When Cs1 H3 Li2 O3 (space group P21/m) is calculated with r²SCAN, the r.m.s. amplitude of vibration of cesium parallel to the a axis at 298 K is 0.141 angstrom, the b-axis RMS displacement of Cs at 298 K is 0.123 angstrom, the √⟨u_c²⟩ of Cs at 298 K is 0.140 angstrom, the r.m.s. amplitude of vibration of lithium parallel to the a axis at 298 K is 0.138 angstrom, the b-axis RMS displacement of Li at 298 K is 0.117 angstrom and the √⟨u_c²⟩ of Li at 298 K is 0.141 angstrom.